At the r2SCAN meta-GGA level, Ba4Ga3Si (Pmm2) shows a ρλ product along the least favorable axis of 170 ×10⁻¹⁶ Ω m².